GdSiO3(OH) (space group #14) by r2SCAN meta-GGA → valence-band separation E_v1 − E_v2 within the VBM spin channel 0.00 eV
K2Co3O6 (space group C2) by r2SCAN+U → valence-band separation E_v1 − E_v2 within the VBM spin channel 0.04 eV